DFT results

Formula	Symmetry	Functional	Volume in a learned potential, at its own relaxed structure [Å³ per atom]	Formation energy in a learned potential, at its own relaxed structures [eV per atom]	Energy above rivals in a learned potential, at its own relaxed structures [meV per atom]
AuIn2NbF6	P-3	the learned potential PET-MAD, at its own relaxed structure and not DFT's	16.72	-2.379	94
CoIrZnGa	F-43m	the learned potential PET-OMATPES, at its own relaxed structure and not DFT's	12.78	-0.277	44
ScBe4C3	R-3m	the learned potential PET-MAD, at its own relaxed structure and not DFT's	8.20	-0.320	73
PbMo2O6	P4/mmm	the learned potential PET-MAD, at its own relaxed structure and not DFT's	13.10	-1.937	82
Sr2MoO5	C2/m	the learned potential PET-MAD, at its own relaxed structure and not DFT's	17.15	-2.742	88
LaAu2ThN2	P4mm	the learned potential PET-MAD, at its own relaxed structure and not DFT's	21.41	-1.198	63
Tl2BaBr4	Cmcm	the learned potential PET-MAD, at its own relaxed structure and not DFT's	37.21	-1.644	23
PaPtPb	F-43m	the learned potential PET-MAD, at its own relaxed structure and not DFT's	25.33	-0.710	144